Calculated properties

DFT (r2SCAN) predicts that ordered MgIn₁.₅Ga₀.₅O₄ in R3̄m has a V/N of 12 A^3/atom. DFT (r2SCAN) predicts that spinel NiCo₂S₄ (-3% equibiaxial strain in (001)) (remark: doubtful) has an E_strain of 20.82 meV per atom. DFT (r2SCAN) predicts that CoAlGe in Pnma has a spin polarisation P(EF) of 6 %. DFT (r2SCAN) predicts that TiFe₇ in Im3̄m has a first-neighbor distance r(Fe–Fe) of 2.50 Å and a minimum Ti–Fe interatomic distance of 2.50 Å. DFT (r2SCAN) predicts that RhPd₁₄Ag in Amm2 has a V/N of 15 A^3/atom. r2SCAN+rVV10 predicts that In₂O₃(100) with a NaI(100) overlayer has a work of separation of 0.699 J/m2, a shortest interatomic distance across the interface of 2.12 Å and an interface dipole of -0.817 eV. DFT (r2SCAN) predicts that YPtAs in P6₃/mmc has a F_vib including zero-point energy at 50 K of 23 meV per atom, a F_vib including zero-point energy at 100 K of 18 meV per atom, a F_vib including zero-point energy at 200 K of -7 meV per atom, a F_vib including zero-point energy at 298 K of -43 meV per atom, a F_vib including zero-point energy at 600 K of -198 meV per atom and a F_vib including zero-point energy at 1000 K of -463 meV per atom. HSE06+SOC predicts that hole-type charge carriers in Mg₃In₂S₆ in R3 has an absolute Seebeck coefficient S(T = 300 K) at doping level N = 1e+18 cm⁻³ of 604 μV/K, an absolute Seebeck coefficient S(T = 300 K) at doping level N = 1e+19 cm⁻³ of 407 μV/K, an absolute Seebeck coefficient S(T = 300 K) at doping level N = 1e+20 cm⁻³ of 217 μV/K and an absolute Seebeck coefficient S(T = 300 K) at doping level N = 1e+21 cm⁻³ of 73 μV/K. DFT (r2SCAN) gives ordered Sc₄.₅Al₁.₅N in P3̄m1 a Δa/a0 in percent at a ΔV/V0 of 1% of 0.33 and a percent expansion of the c axis for 1% volume expansion of 0.33. DFT (r2SCAN) gives BaHf(BO₃)₂ in R3̄c an EFG tensor eigenvalue Vzz for O of -5.61 ×10²¹ V/m², an EFG asymmetry (O) of 0.93, a magnitude of the O quadrupole coupling constant of 3.47 MHz and a max. NQR freq. (O) of 0.929 MHz. r2SCAN+DMFT at 600 K with a fixed double counting gives LuNiC₂ in Cm (double counting: fixed, bands: r2scan, kelvin: 600) a magnetic-ion PDOS normalized to the total DOS at the poorer DMFT gap edge (0 when the gap is absent or determined by a wide band) of 0.00 %. DFT (r2SCAN) gives Sr3Au4In in Immm an EFG tensor eigenvalue Vzz for In of 15.8 ×10²¹ V/m², an EFG asymmetry (In) of 0.14, a magnitude of the In quadrupole coupling constant of 294 MHz and a max. NQR freq. (In) of 49.0 MHz. hybrid DFT (HSE06) gives C₉H₁₀NO₉Sm in P1̄ (remark: 4f levels left out) a calculated band gap Eg of 3.7 eV. r2SCAN+U predicts that CuGa₂O₄ in Imma has an elastic shear modulus of 69 GPa and a tensile modulus of 185 GPa. DFT (r2SCAN) gives Ca₅Zn₂N in Pnma a spin polarisation P(EF) of -12 %. DFT (r2SCAN) gives ZnIn5 in C2/m a CIELAB lightness L* of 96, an a* of 0.00, a b* (CIELAB color) of 0.00 and a chroma in the CIE L*a*b* colour space of 0.00. DFT (r2SCAN) gives HfTiSnC in P-3m1 a ρ × λ (worst axis) of 32.7 ×10⁻¹⁶ Ω m². DFT (r2SCAN) predicts that AgMgCr₄Se₈ in F4̄3m has a magnetic moment per atom of 0.8 μB per atom. DFT (r2SCAN) gives Ca₂Pd₃As₂ in C2/m a second-order elastic constant C11 of 125 GPa, a second-order elastic constant C12 of 65.9 GPa, a second-order elastic constant C13 of 42.0 GPa, a second-order elastic constant C22 of 126 GPa, a second-order elastic constant C23 of 55.6 GPa and a second-order elastic constant C33 of 163 GPa. r2SCAN+rVV10 with HSE06 band edges gives Cr(110) on Sr-terminated SrHfO₃(101) a barrier height ΦBn of 1.83 eV. DFT (r2SCAN) predicts that ordered In₀.₈Ga₀.₂As in Imm2 (uniaxial strain ε = -1% along [100]) has an E_strain of 0.720 meV per atom and an applied uniaxial stress (σ > 0 for tension) of -0.851 GPa. HSE06+BSE predicts that CsO₄I in I4₁/amd has a lowest direct exciton binding energy of 3.244 eV and a spectral position of the lowest-energy bright exciton of 2.837 eV. DFT (r2SCAN) gives LiSr₂SiO₄F in P2₁/m (remark: without LO-TO splitting) a maximum zone-center phonon frequency (no LO-TO splitting) of 985 cm⁻¹. In the lab, MgBr2·6H2O (C2/m) shows a density of 2 g/cm³ (monoclinic). r2SCAN+rVV10 predicts that MgBr₂·6H₂O in C2/m has an E_hull of 0.0 meV per atom, a cohesive energy of 3.59 eV per atom and a crystallographic density Dx of 2.18 g/cm3.